compound	space group	case	theory	remark	result
AuSbSr	#187	+0.8% uniaxial strain along [11-20]	r2SCAN+SOC	-	N(E) within ~0.2 eV of E_F 0.110 states/eV per atom
CaNa₃Si₈	#115	-	r2SCAN	-	second-largest principal plasma energy ħω_p as a fraction of the largest 1; solar-weighted absorptance of a planar surface 44 %; plasmonic quality factor −ε_1/ε_2 at 633 nm 0.02; reflectivity at 633 nm 48 %; difference in %R between polarizations (λ = 633 nm) 8 points
Ag₂GeHgS₃Se	#8	-	r2SCAN	-	bulk modulus 51.7 GPa
InRh₅Sc₄	#123	neutral Sc-on-Rh antisite defect (next to 8 Sc), 40-atom cell, from the pure elements	HSE06	doubtful: it includes the strain energy of another functional's geometry	E_f 3.65 eV
Cl₂Cs₂I₄Zr	#12	-	r2SCAN+rVV10	-	cesium 5p occupation number per atom 6.0; centroid of the occupied Cs 5p PDOS (E_VBM = 0) -7.22 eV; zirconium 4d occupation number per atom 2.5; iodine 5p occupation number per atom 5.4; centroid of the occupied I 5p PDOS (E_VBM = 0) -1.19 eV; chlorine 3p occupation number per atom 5.5
Fm-3m Au(110) on R-3m CaGa2As2(11-20)	-	-	r2SCAN+rVV10	this method failed a lab check: work of separation	work of separation 1.66 J m-2
CaAu6Sb2	C2/m	-	r2SCAN	-	plasma frequency 4.17 eV; square root of the mean-square Fermi velocity 6.83 ×10⁵ m/s; bulk resistivity × electron mean free path 20.6 ×10⁻¹⁶ Ω m²; lowest plasma frequency ω_p 3.46 eV; largest intraband plasma frequency 4.62 eV; product of resistivity and electron mean free path along the most favourable axis 17.9 ×10⁻¹⁶ Ω m²
C26H40O2	P-1	-	r2SCAN+rVV10	-	splitting of the top two valence bands 1.03 eV
CoPtTeO6	P42nm	-	r2SCAN+U	-	ab-plane effective electron mass 0.54 m_e; electron mass parallel to the c-axis 0.77 m_e
Mg₃SSe₂	#36	(010) face	r2SCAN	-	surface energy 0.54 J m-2
amorphous 90.7HfO₂·9.3Al₂O₃	-	-	r2SCAN	a learned potential made the glass	static k value 17.377
Cu₂LaO₄	#12	(001) face	r2SCAN	-	surface energy 0.73 J m-2
Zr2AlN	R-3m	-	r2SCAN	-	Zr-4d N(E_F) per eV per Zr atom 0.57; Al-3p N(E_F) per eV per Al atom 0.16; N-2p N(E_F) per eV per N atom 0.061
Ti–Cd₂SeTe(001) interface	-	-	r2SCAN with HSE06 band edges	this method failed a lab check: a barrier's change between two contacts on one III–V crystal; this method failed a lab check: a barrier's change between two nitrides or other such compounds on Si or Ge	barrier height Φ_Bn -0.0854 eV; barrier height Φ_Bp 1.18 eV
Li₂O₄Se	#148	-	r2SCAN	-	linear pressure coefficient of E_g 44.9 meV/GPa; calculated band gap volume deformation potential -2.30 eV; calculated direct band gap deformation potential ∂E_g,dir/∂ln V -2.41 eV; bulk modulus 51.2 GPa
Ge substituting for Ga at the Au(001)/GaAs(001) interface	-	0.78×10¹⁴ per cm²	r2SCAN	an idealized interface; this method failed its lab check on Si and Ge	ΔSBH for electrons (doped − undoped) -0.06 eV